Calculated properties

orthorhombic TiZrB4 in Immm, orthorhombic by DFT (r2SCAN) → volume of the unit cell 113.6 Å³, number of formula units Z 2, volume per atom 9.470 Å³
Nb4VIr5 in P4/mmm by r2SCAN+SOC → volume of the unit cell (10 atoms) 153.9 Å³
orthorhombic CuIrTi in Cmcm, orthorhombic by HSEsol+SOC → volume of the unit cell (Z = 4) 169.0 Å³
rhombohedral HfHgF6 in R-3, rhombohedral by DFT-PBEsol (remark: doubtful) → volume of the unit cell (hexagonal axes, 24 atoms) 443.9 Å³
wurtzite gallium antimonide by SevenNet-l3i5+D3(BJ) (machine-learned potential) → volume of the unit cell (4 atoms) 112.1 Å³
trigonal Bi4In2CuAu in P3m1, trigonal by DFT (r2SCAN) → volume of the unit cell 220.0 Å³, number of formula units Z 1
triclinic MgSO3·5H2O in P1, triclinic by DFT (r2SCAN) → volume of the unit cell (20 atoms) 170.4 Å³, volume per atom 8.520 Å³
orthorhombic SnNi2Y2 in Immm, orthorhombic by DFT (r2SCAN) → volume of the unit cell (10 atoms) 198.4 Å³
tetragonal In2Ir2Ca in I4/mmm, tetragonal by SevenNet-0 (machine-learned potential) → volume of the unit cell 222.4 Å³, number of atoms in the cell 10, volume per atom 22.24 Å³
wurtzite gallium arsenide by HSE06+D3 → volume of the unit cell (Z = 2) 88.20 Å³
Bi4Ge3O12 in I-43d by r2SCANh → volume of the unit cell (Z = 4) 1167 Å³
CaAgAl3 in I4mm by PET-MAD-S 1.6 (machine-learned potential) → volume of the unit cell 205.2 Å³, number of atoms in the cell 10, volume per atom 20.52 Å³